DFT-r2SCAN run on AgCuF5 (P-1) finished: formation energy = -1.53 eV per atom